1. TaCo2Zn (Fm-3m): DFT-r2SCAN avg. Bader charge (Ta) 1.11 e, avg. Bader charge (Co) -0.57 e, avg. Bader charge (Zn) 0.03 e
2. MnPtCr₂O₈ (Cmmm): r2SCAN+U avg. Bader charge (Mn) 2.05 e, avg. Bader charge (Pt) 1.83 e, avg. Bader charge (Cr) 2.05 e, avg. Bader charge (O) -1.00 e